According to r²SCAN, the (001) surface of CuAuF4 in P-1 (ending in Au over F) has a height of occupied surface states above the valence-band maximum (VBM) of 0.36 eV and an azimuthally averaged tensile surface stress of -1.1 N/m. At the r2SCAN+U level, the (10-14) surface plane of double perovskite La2CoFeO6 in No. 148 (terminated by 2 O, with La2CoFeO2 beneath) shows a height of occupied surface states above the valence-band maximum (VBM) of 0.15 eV and an azimuthally averaged tensile surface stress of 1.3 N/m. At the r²SCAN level, the (101) surface plane of Ag4Bi2O5 in No. 52 (BiO-terminated, with O beneath) shows a height of occupied surface states above the valence-band maximum (VBM) of 0.15 eV and an azimuthally averaged tensile surface stress of 0.1 N/m. At the r²SCAN level, the (0001) surface plane of SrAg2S2 in No. 164 (Ag-terminated, with S beneath) shows a height of occupied surface states above the valence-band maximum (VBM) of 0.33 eV and an azimuthally averaged tensile surface stress of 0.1 N/m. According to r²SCAN, the (120) surface plane of Ga2SnO4 in No. 40 (terminated by half a layer of O, with O and Ga beneath) has a height of occupied surface states above the valence-band maximum (VBM) of 0.99 eV, a bulk CBM minus lowest unoccupied surface-state energy of 0.67 eV and an azimuthally averaged tensile surface stress of -0.9 N/m. At the r²SCAN level, the (102) surface of SrZnO2 in Pnma (ending in SrO over Sr) shows a height of occupied surface states above the valence-band maximum (VBM) of 0.19 eV, a bulk CBM minus lowest unoccupied surface-state energy of 0.21 eV and an azimuthally averaged tensile surface stress of -0.6 N/m. At the r²SCAN level, the (110) surface plane of IrF4 in No. 43 (terminated by half a layer of F, with half a layer of F and F beneath) shows a height of occupied surface states above the valence-band maximum (VBM) of 0.14 eV and an azimuthally averaged tensile surface stress of 0.2 N/m.